DFT results

DFT (PBE) run on RbLiNb2O6 (space group R3) finished: unit-cell volume (hexagonal axes) = 497.5 Å³, number of formula units Z = 3
r2SCAN meta-GGA run on hexagonal Tb3Al (space group P6_3/mmc) finished: unit-cell volume (Z = 2) = 214.1 Å³, volume per atom = 26.76 Å³